{"compound": "PtAu2O5", "space_group": "P21/m", "method": "r²SCAN", "density [g/cm3]": 9.11, "formation energy with respect to competing phases [meV per atom]": 51, "cohesive energy Ec [eV per atom]": 3.61, "DOS at the Fermi level [per eV per atom]": 0.19}